Compound	Space group	Case	Functional	Remark	Result
CoPdTiZr	No. 99	(110) slab, 8.3 Å thin film	DFT (LDA)	-	density of states within about 0.2 eV of the Fermi level 0.921 states/eV per atom
In4NPBi2	P3m1	at 8 GPa	DFT-HSE06	doubtful	density of states within about 0.2 eV of the Fermi level 0.318 states/eV per atom
MgAg2Cu	I4/mmm	+1.2% biaxial strain in the (110) plane	vdW-DF3-opt1	-	density of states within about 0.2 eV of the Fermi level 0.294 states/eV per atom; mean Fermi velocity 12.15 10⁵ m/s; energy relative to the unstrained cell 1.657 meV/atom; mean in-plane stress, positive in tension 1.738 GPa
AlNSc$_{2}$V	No. 123	-	DFT-HSE06	-	density of states within about 0.2 eV of the Fermi level 0.321 states/eV per atom; spin polarisation near the Fermi level -14.04 %; largest spin moment on one atom 1.668 μB